Computed values

Task: estimate the PET-OMAD-S (machine-learned potential) result for Ag2Ga3Al3 [No. 155].
Answer: unit cell volume (hexagonal axes) 406.0 Å³ and number of formula units Z 3

Q: What does r2SCAN+rVV10 give for Ag2HgSnTe4 [No. 121]?
A: The unit cell volume is 533.0 Å³ and the number of atoms in the cell is 16.